Computed values

Q: What does DFT-HSE06 give for rubidium gold hydride (Rb2AuH5) (I4mm)?
A: The computed band-gap energy is 2.58 eV.